We ran r2SCAN meta-GGA on Ti3Ni2RhGa3 in P-62m and found that its absolute value of the nuclear quadrupole coupling constant of gallium is 28.9 MHz and its max. NQR freq. (Ga) is 14.6 MHz.